First-principles data

formula; space group; functional; one-third of the trace of the electron mobility tensor at room temperature [cm²/Vs]
ZrSnO4; Cmmm; PBEsol on HSE06 bands + SOC; 179.6